DFT results

| Crystal | Space group | Case | Theory | Remark | Result |
|---|---|---|---|---|---|
| Pt4Cu3Si | I4/mmm | - | DFT (r2SCAN) | - | DOS at EF 0.33 per eV per atom |
| YAlO2S | P4mm | -3.6% biaxial strain in the (001) plane, other dimensions held | TASK | - | optical absorption threshold at 10 per micron 5.779 eV; 589 nm reflectivity 11.40 %; n(589 nm) 2.020; extinction coefficient at 589 nm 0.000; n(193 nm) 2.598; extinction coefficient at 193 nm 0.352 |
| AuSn4Te5 | I4/mmm | - | r²SCAN+rVV10 | - | real part of the dielectric function at 633 nm -24; imaginary part of the relative permittivity at 633 nm 42 |
| IrSnTe | P21/c | -4.5% biaxial strain in the (001) plane, other dimensions held | GAM | doubtful: the gap is so narrow that the bands may be crossed or inverted | calculated VBM–CBM gap 0.12 eV |
| Er2O2(CN2) | P-3m1 | - | DFT (r2SCAN) | - | highest polar LO phonon frequency 2236 cm^-1 |
| Fm-3m Cu(110) on R-3m KHoS2(10-14), fit 2 | - | - | r²SCAN+rVV10 | this method failed a lab check: work of separation | interface separation energy 1.05 J m⁻² |
| CsLiS | P4/nmm | - | r²SCAN+rVV10 | - | energy separation between the two highest valence bands 0.00 eV |
| Ag3Sn (100) on SrTa4O11 (11-20) | - | - | r²SCAN+rVV10 with HSE06 band edges | this method failed a lab check: a barrier's change between two metals on one substrate | n-SBH 1.46 eV; p-SBH 3.45 eV |
| alpha-quartz SiO2 | P3221 | C on O's site next to Ga on Si's site | DFT (r2SCAN) | C_O–Ga_Si(+1) has rearranged away from the named sites; C_O–Ga_Si can rearrange into a lower defect | pairing energy (positive = bound) for (C_O–Ga_Si)^+ from C_O^2+ + Ga_Si^- 4.27 eV |
| Fr2TlAgI6 | Fm-3m | - | r²SCAN+rVV10 | - | formation energy -0.92 eV/atom |
| NH4CuWSe4 | P1 | - | r²SCAN+rVV10 | - | calculated minimum direct band gap with spin-orbit coupling 1.62 eV |
| Sr2UMoO6 | P21/c | - | hybrid DFT (HSE06) | - | calculated VBM–CBM gap 2.46 eV |
| ZnInAlSe4 | I-4 | - | r²SCAN+rVV10 and r²SCAN | signs depend on the cell's orientation | piezoelectric coefficient d14 5.8 pC/N; piezoelectric coefficient d15 1.1 pC/N; piezoelectric coefficient d31 1.1 pC/N; piezoelectric coefficient d36 4.9 pC/N |
| Zr3PSe3 | P21/m | - | hybrid DFT (HSE06) | - | calculated VBM–CBM gap 0.00 eV |
| La3Au7Si4 | C2/m | - | DFT (r2SCAN) | - | ρλ along the worst axis 36.4 ×10⁻¹⁶ Ω m² |
| Lu2Ni12P7 | P-6 | - | DFT (r2SCAN) | - | phosphorus 3p band centre (filled states only, Fermi level at zero) -5.53 eV |